Computed values

At the LDA level, CFN (space group P4/nmm, #129) (remark: doubtful) shows a directional harmonic mean hole mass ⟨1/mh*⟩⁻¹ of 2.139 m0.